First-principles data

1. TiMn in Pm-3m, #221: r²SCAN (remark: the magnetic order is undecided) magnetization M 0.5 μB per atom